DFT results

crystal, space group, method, energy of the lowest plasmon for the best-conducting or the mean polarisation [eV]
K2NiF4-type Sr2FeO4, -, "r2SCAN, for the best-conducting or the mean polarisation", 1.57
Ho2Ni2Al, Immm, "r2SCAN, for the best-conducting or the mean polarisation", 14.62